When RuCo5La12 in C2/m is calculated with r²SCAN+rVV10, the volume of the unit cell is 1080 Å³ and the number of formula units Z is 2.